We ran PBEsol with the coupling to phonons on MgPtAl2 (Cmcm) and found that its Sommerfeld coefficient is 4.39 mJ/(mol K²).
We ran PBEsol with the coupling to phonons on CaAlSi (P63/mmc) and found that its Sommerfeld coefficient is 4.46 mJ/(mol K²).
When tetragonal Mo₃B₂ (P4/mbm, tetragonal) is calculated with PBEsol with the coupling to phonons, the Sommerfeld coefficient is 9.00 mJ/(mol K²).
When tetragonal BaPdPtIn₂ (I4mm, tetragonal) is calculated with PBEsol with the coupling to phonons, the Sommerfeld coefficient is 9.27 mJ/(mol K²).
When rhombohedral Li₂CaGe₂ (R-3m, rhombohedral) is calculated with PBEsol with the coupling to phonons, the Sommerfeld coefficient is 2.97 mJ/(mol K²).
We ran PBEsol with the coupling to phonons on tetragonal La₆InGa (P4/mmm, tetragonal) and found that its Sommerfeld coefficient is 79.59 mJ/(mol K²).
When cubic ScTiAl₆ (Fm-3m, cubic) is calculated with PBEsol with the coupling to phonons, the Sommerfeld coefficient is 8.40 mJ/(mol K²).
When hexagonal YbPdTl (P-62m, hexagonal) is calculated with PBEsol with the coupling to phonons, the Sommerfeld coefficient is 7.95 mJ/(mol K²).
When CaSn3 (Pm-3m) is calculated with PBEsol with the coupling to phonons, the Sommerfeld coefficient is 3.45 mJ/(mol K²).
When MgCu2-type ZrW₂ is calculated with PBEsol with the coupling to phonons, the Sommerfeld coefficient is 3.76 mJ/(mol K²).
We ran PBEsol with the coupling to phonons on tetragonal AgAu₄ (I4/m, tetragonal) and found that its Sommerfeld coefficient is 3.77 mJ/(mol K²).
We ran PBEsol with the coupling to phonons on cubic LaLuHg₂ (Fm-3m, cubic) and found that its Sommerfeld coefficient is 16.24 mJ/(mol K²).
When hexagonal AlHf₃N₂ (P6₃/mmc, hexagonal) is calculated with PBEsol with the coupling to phonons, the Sommerfeld coefficient is 6.72 mJ/(mol K²).
When Pb3Bi (Cmcm) is calculated with PBEsol with the coupling to phonons, the Sommerfeld coefficient is 11.21 mJ/(mol K²).
We ran PBEsol with the coupling to phonons on tetragonal TlInPb₂ (P4/mmm, tetragonal) and found that its Sommerfeld coefficient is 9.25 mJ/(mol K²).
When rhombohedral ErNb₃C₄ (R-3m, rhombohedral) is calculated with PBEsol with the coupling to phonons, the Sommerfeld coefficient is 14.93 mJ/(mol K²).
When trigonal YZr₂As₃ (P-3m1, trigonal) is calculated with PBEsol with the coupling to phonons, the Sommerfeld coefficient is 6.59 mJ/(mol K²).
We ran PBEsol with the coupling to phonons on Sc2MoC2N (P-3m1) and found that its Sommerfeld coefficient is 10.83 mJ/(mol K²).
When cubic ScO (Fm-3m, cubic) is calculated with PBEsol with the coupling to phonons, the Sommerfeld coefficient is 4.19 mJ/(mol K²).
We ran PBEsol with the coupling to phonons on AlB2-type YB₂ (P6/mmm, hexagonal) and found that its Sommerfeld coefficient is 3.16 mJ/(mol K²).
We ran PBEsol with the coupling to phonons on cubic Li₂CdTl (Fm-3m, cubic) and found that its Sommerfeld coefficient is 4.46 mJ/(mol K²).
When LaAu (Cmcm) is calculated with PBEsol with the coupling to phonons, the Sommerfeld coefficient is 4.00 mJ/(mol K²).
We ran PBEsol with the coupling to phonons on trigonal TaVOs (P3m1, trigonal) and found that its Sommerfeld coefficient is 3.90 mJ/(mol K²).
When tetragonal Zr₄CN₃ (P4/mmm, tetragonal) is calculated with PBEsol with the coupling to phonons, the Sommerfeld coefficient is 9.15 mJ/(mol K²).
When cubic PdAs₂ (Pa-3, cubic) is calculated with PBEsol with the coupling to phonons, the Sommerfeld coefficient is 1.32 mJ/(mol K²).
When tetragonal Zr₂MoPd (P4/mmm, tetragonal) is calculated with PBEsol with the coupling to phonons, the Sommerfeld coefficient is 9.14 mJ/(mol K²).
When tetragonal CoNiSi₄ (P4/mmm, tetragonal) is calculated with PBEsol with the coupling to phonons, the Sommerfeld coefficient is 3.14 mJ/(mol K²).
When cubic LaTh₃C₃N (Pm-3m, cubic) is calculated with PBEsol with the coupling to phonons, the Sommerfeld coefficient is 9.50 mJ/(mol K²).
We ran PBEsol with the coupling to phonons on B19 MoPt and found that its Sommerfeld coefficient is 6.29 mJ/(mol K²).
When hexagonal LaCu₂ (P6/mmm, hexagonal) is calculated with PBEsol with the coupling to phonons, the Sommerfeld coefficient is 5.81 mJ/(mol K²).
We ran PBEsol with the coupling to phonons on Hf2Ta5Ga (P4/mmm) and found that its Sommerfeld coefficient is 42.66 mJ/(mol K²).
We ran PBEsol with the coupling to phonons on cubic CaIrP (P2₁3, cubic) and found that its Sommerfeld coefficient is 1.81 mJ/(mol K²).